At the r2SCAN+D4 level, Y3SbSe6 in #6 shows a volume of the conventional unit cell of 587.0 Å³ and a number of atoms in the cell of 20.
At the r2SCANh level, Cu14B14PoSe13S14 in P1 shows a unit cell volume (Z = 1) of 874.7 Å³.
According to vdW-DF-cx, ZnAlBO4 in #82 has a conventional cell volume (14 atoms) of 143.1 Å³.
According to PET-OMat-S (machine-learned potential), Pb3CdSn2TeSe5 in #65 has a volume of the unit cell of 700.3 Å³ and a number of atoms in the cell of 24.
According to hybrid DFT (HSE06), K2CdO2 in #60 has a volume of the conventional unit cell of 385.8 Å³ and a number of formula units Z of 4.
According to SevenNet-0 (machine-learned potential), WSn2 in #70 has a cell volume V (Z = 16) of 1028 Å³.
According to MACE-MPA-0 (machine-learned potential), Sr3Mn2O5 in #71 has a volume of the conventional unit cell (20 atoms) of 309.4 Å³.
At the DFT-PBEsol level, Hf3SnO8 in #42 shows a volume of the conventional unit cell of 528.1 Å³ and a number of atoms in the cell of 48.
At the DFT (LDA) level, Ge3SSeTe in #156 shows a volume of the conventional unit cell of 129.9 Å³ and a number of atoms in the cell of 6.
According to PET-OMat-S (machine-learned potential), CdMnS2 in P3m1 (remark: not the ground state) has a conventional cell volume (Z = 1) of 96.43 Å³.
At the MACE-MPA-0 (machine-learned potential) level, NbV5 in #164 shows a conventional cell volume (6 atoms) of 85.06 Å³ and a volume per atom of 14.18 Å³.
At the PBE+U level, SrFe2SiO6 in #5 shows a unit cell volume (40 atoms) of 502.4 Å³.
According to DFT (r2SCAN), cubic Hf3N4 in #220 has a cell volume V of 301.6 Å³ and a number of formula units Z of 4.
At the DFT (r2SCAN) level, Y2ScNi2 in #12 shows a volume of the conventional unit cell of 421.6 Å³ and a number of formula units Z of 4.
According to rMS-RPBEl, YPd2Zn in #166 has a volume of the unit cell (hexagonal axes, 12 atoms) of 225.8 Å³.
At the DFT-PBEsol level, Y12Hf15N28 in #166 shows a unit cell volume (hexagonal axes) of 2067 Å³ and a number of formula units Z of 3.
At the DFT-PBEsol level, CsAsSTe in #160 shows a unit cell volume (hexagonal axes) of 352.8 Å³ and a number of atoms in the cell of 12.
According to DFT (r2SCAN), KTi2OS2 in #123 has a cell volume V of 114.5 Å³, a number of atoms in the cell of 6 and a volume per atom of 19.09 Å³.
According to optB86b-vdW, PbSnGe2 in #115 has a unit cell volume (Z = 1) of 125.1 Å³.
According to MACE-MPA-0 (machine-learned potential), RhCoHgGa in F-43m has a volume of the unit cell of 241.6 Å³ and a number of atoms in the cell of 16.
According to DFT (r2SCAN), Cu2Au4GaSb in #166 has a cell volume V (hexagonal axes) of 413.5 Å³ and a number of atoms in the cell of 24.
According to DFT-PBEsol, SnGe5Se3S3 in #8 has a cell volume of 507.6 Å³ and a number of atoms in the cell of 24.
At the DFT (LDA) level, RbKNaCuF6 in #216 shows a volume of the unit cell (40 atoms) of 531.5 Å³.
At the DFT (r2SCAN) level, Hf3Co4Zn in R-3m shows a unit cell volume (hexagonal axes) of 350.9 Å³, a number of formula units Z of 3 and a volume per atom of 14.62 Å³.
According to DFT (r2SCAN), iseite (Mn2Mo3O8) has a unit cell volume (26 atoms) of 297.2 Å³ and a volume per atom of 11.43 Å³.
According to DFT (r2SCAN), Ni3In6Te in #42 has a volume of the unit cell of 1585 Å³ and a number of atoms in the cell of 80.
At the DFT (r2SCAN) level, ScPd7Si2 in #139 shows a volume of the conventional unit cell of 308.8 Å³, a number of formula units Z of 2 and a volume per atom of 15.44 Å³.
According to DFT (r2SCAN), NaBiF6 in #148 has a unit cell volume (hexagonal axes) of 375.8 Å³, a number of formula units Z of 3 and a volume per atom of 15.66 Å³.
According to DFT (r2SCAN), Ba2SnTcO6 in #225 has a conventional cell volume of 548.4 Å³, a number of formula units Z of 4 and a volume per atom of 13.71 Å³.
According to r2SCAN+D3(BJ), LuOBr in #166 has a conventional cell volume (hexagonal axes) of 354.7 Å³, a number of formula units Z of 6 and a volume per atom of 19.71 Å³.
At the hybrid DFT (HSE06) level, Y2Pt2Au in #71 shows a unit-cell volume of 212.7 Å³, a number of formula units Z of 2 and a volume per atom of 21.27 Å³.
At the r2SCANh level, In4AlSb5 in #160 shows a unit cell volume (hexagonal axes) of 1010 Å³ and a number of formula units Z of 3.